Calculated properties

Formula  Space group  Case  Functional  Remark  Result
Rb5NaSOTe  P4mm  -  HSE06  -  highest zone-centre vibration of the computed cell 427.7 cm⁻¹; energy of mixing from Rb5NaO2Te and Rb5NaS2Te in the P4/mmm structure 3.234 meV/atom
SbIr7  Fm-3m  -  PBEsol  -  highest zone-centre vibration of the computed cell 206.9 cm⁻¹; Poisson's ratio (Hill average) 0.273; longitudinal speed of sound in a polycrystal 5.258 km/s; transverse speed of sound in a polycrystal 2.939 km/s; elastic Debye temperature 398.0 K
FeIr3  P4/mmm  under biaxial strain of +3.6% in the (110) plane, other dimensions fixed  PET-OMat-S (machine-learned potential)  -  highest zone-centre vibration of the computed cell 190.5 cm⁻¹; energy relative to the unstrained cell 68.26 meV/atom; mean in-plane stress, positive in tension 21.51 GPa
BeAg2SnTe2Se2  C2  -  HSE06  -  highest zone-centre vibration of the computed cell 470.3 cm⁻¹; energy of mixing from BeAg2SnSe4 and BeAg2SnTe4 in the I-4 structure 12.44 meV/atom
N2IBrCl2  P-1  -  rVV10  doubtful: the cell may not be fully relaxed  highest zone-centre vibration of the computed cell 2301 cm⁻¹
RbKNaTaSe4  I-4  -  MACE-MPA-0 (machine-learned potential)  -  highest zone-centre vibration of the computed cell 264.2 cm⁻¹
CuAgIn2S4  I-4  -  PET-OMAD-S (machine-learned potential)  -  highest zone-centre vibration of the computed cell 312.6 cm⁻¹; energy of mixing from CuInS2 and AgInS2 in the I-42d structure 4.773 meV/atom
HfGe  Fm-3m  -  PBEsol  -  highest zone-centre vibration of the computed cell 228.1 cm⁻¹; Poisson's ratio (Hill average) 0.335; longitudinal speed of sound in a polycrystal 4.189 km/s; transverse speed of sound in a polycrystal 2.088 km/s; elastic Debye temperature 260.1 K